Calculated properties

According to r2SCAN, SrSnO3 in Imma has a volume of the conventional unit cell of 265.2 Å³, a number of atoms in the cell of 20 and a volume per atom of 13.26 Å³. According to vdW-DF-cx, CoRhBi in I-4m2 has a volume of the conventional unit cell of 108.8 Å³ and a number of atoms in the cell of 6. According to PBE0, demicheleite-(Br) (BiSBr) in Pnma has a volume of the conventional unit cell (Z = 4) of 363.1 Å³. According to r2SCAN, CaGaSi in P6̄m2 has a volume of the conventional unit cell of 64.20 Å³, a number of atoms in the cell of 3 and a volume per atom of 21.40 Å³. At the r2SCAN level, CsSnTe₂ in I4/mcm shows a volume of the conventional unit cell of 655.1 Å³, a number of formula units Z of 4 and a volume per atom of 40.94 Å³. At the LDA level, Zr₃As in Pm3̄n shows a volume of the conventional unit cell (Z = 2) of 153.3 Å³. According to r2SCAN+U, MnGeF₈ in C2/c has a volume of the conventional unit cell (40 atoms) of 474.0 Å³. At the PET-MAD-S 1.6+D3(BJ) (machine-learned potential) level, CsZnAs in C2/m shows a volume of the conventional unit cell of 379.0 Å³ and a number of atoms in the cell of 12.